DFT results

Sr2YCu2AlO7 (space group Ima2) by r²SCAN and HSE06 => max. polar LO freq. 875 cm^-1
SrPbSnO4 (space group Cmcm) by evGW0@PBEsol => calculated band-gap energy 3.81 eV
HfNiAl5 (space group P4/mmm) by WC => electronic DOS in a window of about ±0.4 eV centered on the Fermi energy 0.381 states/eV per atom
Li2CaSiO4 (space group I-42m), at 300 K by r²SCAN => κL 7.9 W/mK, isotopically pure κph 8.1 W/mK, polycrystalline lattice thermal conductivity (100 nm grain size) 6.1 W/mK, lattice thermal diffusivity 2.8 mm²/s, volumetric specific heat at constant volume 2.79 MJ/(m³ K), anharmonic phonon linewidth as a percentage of phonon frequency (weighted by heat capacity) 1.7
Ca2Ni4GaSi3 (space group P-4m2) by r²SCAN => maximum ρλ over the transport axes 18.3 ×10⁻¹⁶ Ω m²
TlAgPuCl5 (space group C2/c) by r²SCAN+U => formation energy per atom -1.65 eV atom⁻¹
TaNi3/6H-SiC (0001) stack by r²SCAN with HSE06 band edges (remark: this method failed its lab check) => n-type Schottky barrier 1.30 eV, p-type Schottky barrier 1.60 eV
Mg2TaN3 (space group C2/m) by r²SCAN + spin-orbit coupling => undoped Seebeck coefficient at 900 K in the density-of-states scattering model -760 μV/K